KLaHf2O6 in Amm2 by GGA-PBE => cell volume 282.0 Å³, number of atoms in the cell 20